compound; symmetry; theory; R(450 nm) [%]; R(550 nm) [%]; R(633 nm) [%]; R(650 nm) [%]
SmAuPb intermetallic; No. 194; r2SCAN; 50; 50; 53; 53